{"formula": "Ca4MgSi2N6", "sg": "Fddd", "case": "at 600 K", "xc": "r²SCAN", "κL along a in a single 100 nm grain [W/m-K]": 3.3, "phonon thermal conductivity in the b direction inside one 100 nm grain [W/m-K]": 1.7, "c-axis κph within one 100 nm crystallite [W/m-K]": 1.7}
{"formula": "Mg₃O₆Ru", "sg": "R3̄", "case": "temp. 300 K", "xc": "r²SCAN", "remark": "metallic, and in good metals electrons carry most of the heat; the lattice part leaves out scattering by electrons, so may be too high", "κL along a in a single 100 nm grain [W/m-K]": 2.8, "phonon thermal conductivity in the b direction inside one 100 nm grain [W/m-K]": 2.8, "c-axis κph within one 100 nm crystallite [W/m-K]": 2.5}
{"formula": "Ba₃BrGaS₄", "sg": "Pnma", "case": "temp. 300 K", "xc": "r2SCAN+rVV10", "κL along a in a single 100 nm grain [W/m-K]": 0.60, "phonon thermal conductivity in the b direction inside one 100 nm grain [W/m-K]": 0.77, "c-axis κph within one 100 nm crystallite [W/m-K]": 0.62}
{"formula": "LuO₆Y₃", "sg": "C2", "case": "temp. 300 K", "xc": "r²SCAN", "κL along a in a single 100 nm grain [W/m-K]": 4.9, "phonon thermal conductivity in the b direction inside one 100 nm grain [W/m-K]": 4.5, "c-axis κph within one 100 nm crystallite [W/m-K]": 4.5}